r2SCAN+rVV10 run on LiBeB5As (space group P21/c) finished: atomic volume = 9 Å³ per atom
r2SCAN run on AgCuF3 (space group P2_1/c) finished: atomic volume = 13 Å³ per atom
r2SCAN run on MnNi2Pt3 (space group P4/mmm) finished: atomic volume = 14 Å³ per atom
r2SCAN run on Y2Co2Si (space group C2/c) finished: atomic volume = 18 Å³ per atom